Compound, Space group, Method, Remark, Result, measured
monoclinic Cl6 Cs2 K3 Tl1, "C2/m, no. 12", r2SCAN+rVV10 shifted to the HSE06 gap, -, "principal refractive index at 589 nm (axis inclined 47° to c) 1.67; n (E ∥ b, λ = 589 nm) 1.68; n (λ = 589 nm, E at 32° to a) 1.68", -
orthorhombic copper strontium tin selenide, "I222, no. 23", r2SCAN+rVV10 shifted to the HSE06 gap, -, "a-axis refractive index at 589 nm 3.42; n (E ∥ b, λ = 589 nm) 3.17; refractive index for 589 nm light polarised parallel to the c-axis 2.99", -
orthorhombic Ag2 Cs2 Te4 Ti1, "C222, no. 21", r2SCAN+rVV10 shifted to the HSE06 gap, -, "a-axis refractive index at 589 nm 3.14; n (E ∥ b, λ = 589 nm) 3.01; refractive index for 589 nm light polarised parallel to the c-axis 3.00", -
triclinic Ba1 O20 Ti10, "P-1, no. 2", r2SCAN+U shifted to the HSE06 gap, -, "n (λ = 589 nm, E at 43° to b) 1.79; n (λ = 589 nm, E at 53° to a) 2.19; n (λ = 589 nm, E at 51° to a) 2.23", -
rhombohedral Na1 Np1 Se2, "R-3m, no. 166", r2SCAN+rVV10 shifted to the HSE06 gap, -, refractive index at 589 nm (E ⊥ c) 3.11; refractive index for 589 nm light polarised parallel to the c-axis 2.42, -
orthorhombic In1 S3 Sc1 Zn1, "Cmcm, no. 63", r2SCAN shifted to the HSE06 gap, -, "a-axis refractive index at 589 nm 2.93; n (E ∥ b, λ = 589 nm) 2.96; refractive index for 589 nm light polarised parallel to the c-axis 2.91", -
trigonal Ba1 H1 Sb1 Zn1, "P3m1, no. 156", r2SCAN shifted to the HSE06 gap, -, refractive index at 589 nm (E ⊥ c) 4.42; refractive index for 589 nm light polarised parallel to the c-axis 3.22, -
trigonal F6 K1 Nb1 Rb1, "P-31c, no. 163", r2SCAN shifted to the HSE06 gap, -, refractive index at 589 nm (E ⊥ c) 1.45; refractive index for 589 nm light polarised parallel to the c-axis 1.43, -
C7H6O4N3S2Cl, P1, r2SCAN+rVV10 shifted to the HSE06 gap, -, "n (λ = 589 nm, E at 41° to a) 1.59; n (λ = 589 nm, E at 40° to b) 1.91; principal refractive index at 589 nm (axis inclined 44° to c) 2.06", -
tetragonal Ba4 Bi3 K1 O1, "I4/mcm, no. 140", r2SCAN+rVV10 shifted to the HSE06 gap, -, refractive index at 589 nm (E ⊥ c) 4.02; refractive index for 589 nm light polarised parallel to the c-axis 3.29, -
LaY3Al4O12, R32, r2SCAN shifted to the HSE06 gap, -, refractive index at 589 nm (E ⊥ c) 1.98; refractive index for 589 nm light polarised parallel to the c-axis 1.94, -
monoclinic F4 I1 Tl5, "C2/m, no. 12", r2SCAN+rVV10 shifted to the HSE06 gap, -, "n (E ∥ b, λ = 589 nm) 2.32; n (λ = 589 nm, E at 11° to a) 2.45; principal refractive index at 589 nm (axis inclined 16° to c) 2.59", -
orthorhombic As1 Cl1 Hg2, "Pmma, no. 51", r2SCAN+rVV10 shifted to the HSE06 gap, -, "a-axis refractive index at 589 nm 2.76; n (E ∥ b, λ = 589 nm) 4.50; refractive index for 589 nm light polarised parallel to the c-axis 3.06", -
Pt(NH3)2(NO2)2, C2/m, r2SCAN+rVV10 shifted to the HSE06 gap, -, "n (λ = 589 nm, E at 37° to a) 1.61; principal refractive index at 589 nm (axis inclined 44° to c) 1.99; n (E ∥ b, λ = 589 nm) 1.99", "(Pt(NH3)4)(Pt(NO2)4) (phase not stated): refractive index = 1.71 (single crystal, middle principal value)"
Ag3CrF6, R-3c, r2SCAN+U shifted to the HSE06 gap, -, refractive index at 589 nm (E ⊥ c) 1.70; refractive index for 589 nm light polarised parallel to the c-axis 1.68, -
Tl3CeCl7, Cm, r2SCAN+rVV10 shifted to the HSE06 gap, -, "n (λ = 589 nm, E at 26° to a) 2.57; n (E ∥ b, λ = 589 nm) 2.90; principal refractive index at 589 nm (axis inclined 46° to c) 3.16", -
orthorhombic Ag1 F7 Sr3, "Cmcm, no. 63", r2SCAN shifted to the HSE06 gap, -, "a-axis refractive index at 589 nm 1.52; n (E ∥ b, λ = 589 nm) 1.51; refractive index for 589 nm light polarised parallel to the c-axis 1.51", -
orthorhombic Ag3 Mg1, "Pmmn, no. 59", TM, doubtful, index of refraction at 589 nm 0.508, -
monoclinic I4 K1 Sb1, "C2/m, no. 12", r2SCAN shifted to the HSE06 gap+SOC, -, "principal refractive index at 589 nm (axis inclined 26° to c) 2.77; n (λ = 589 nm, E at 40° to a) 2.94; n (E ∥ b, λ = 589 nm) 3.05", -
C7H9ClN4O, P-1, r2SCAN+rVV10 shifted to the HSE06 gap, -, "n (λ = 589 nm, E at 47° to a) 1.55; principal refractive index at 589 nm (axis inclined 23° to c) 1.85; n (λ = 589 nm, E at 43° to a) 2.01", -
PtS, P42/m, r2SCAN shifted to the HSE06 gap, -, refractive index at 589 nm (E ⊥ c) 4.22; refractive index for 589 nm light polarised parallel to the c-axis 4.64, -
monoclinic S6 Tl3 Tm1 Y2, "C2/m, no. 12", r2SCAN+rVV10 shifted to the HSE06 gap, -, "n (E ∥ b, λ = 589 nm) 2.72; a-axis refractive index at 589 nm 2.72; n(589 nm, E ⊥ ab) 2.83", -
monoclinic Ba3 Mn2 Nb1 O9, "C2/m, no. 12", r2SCAN+U shifted to the HSE06 gap, -, "principal refractive index at 589 nm (axis inclined 35° to c) 3.66; n (E ∥ b, λ = 589 nm) 2.61; n (λ = 589 nm, E at 37° to a) 2.84", -
triclinic CuC3N7H4, "P-1, no. 2", r2SCAN+rVV10 shifted to the HSE06 gap, -, "principal refractive index at 589 nm (axis inclined 35° to c) 1.84; n (λ = 589 nm, E at 45° to a) 2.00; n (λ = 589 nm, E at 11° to b) 2.48", -
NaTeO2Cl, P21/m, r2SCAN shifted to the HSE06 gap, -, "n (λ = 589 nm, E at 33° to a) 1.85; principal refractive index at 589 nm (axis inclined 21° to c) 2.04; n (E ∥ b, λ = 589 nm) 2.07", -
rhombohedral Ag3 Hf1 Sc3 Te8, "R-3m, no. 166", r2SCAN+rVV10 shifted to the HSE06 gap, -, refractive index at 589 nm (E ⊥ c) 4.70; refractive index for 589 nm light polarised parallel to the c-axis 4.11, -
orthorhombic C6H6CrN4S2, "P212121, no. 19", r2SCAN+rVV10 shifted to the HSE06 gap, -, "a-axis refractive index at 589 nm 2.00; n (E ∥ b, λ = 589 nm) 1.98; refractive index for 589 nm light polarised parallel to the c-axis 1.70", -
RbK2PuF6, P21/c, r2SCAN shifted to the HSE06 gap, -, "n (E ∥ b, λ = 589 nm) 1.43; n(589 nm, E ⊥ ab) 1.44; a-axis refractive index at 589 nm 1.45", -
Ge3(BF4)F5, P21/c, r2SCAN+rVV10 shifted to the HSE06 gap, -, "n (E ∥ b, λ = 589 nm) 1.63; n (λ = 589 nm, E at 20° to a) 1.66; principal refractive index at 589 nm (axis inclined 12° to c) 1.67", -
orthorhombic Cl5 Cs1 K2 Pb1, "Immm, no. 71", r2SCAN shifted to the HSE06 gap+SOC, -, "a-axis refractive index at 589 nm 1.88; n (E ∥ b, λ = 589 nm) 1.74; refractive index for 589 nm light polarised parallel to the c-axis 1.77", -
hexagonal Cs3 Se1 Te1, "P-6, no. 174", r2SCAN+rVV10 shifted to the HSE06 gap, -, refractive index at 589 nm (E ⊥ c) 2.07; refractive index for 589 nm light polarised parallel to the c-axis 2.18, -
monoclinic Cr1 O8 P2 Ra1, "C2/m, no. 12", r2SCAN+U shifted to the HSE06 gap, -, "n (λ = 589 nm, E at 37° to a) 1.75; principal refractive index at 589 nm (axis inclined 43° to c) 2.11; n (E ∥ b, λ = 589 nm) 2.17", -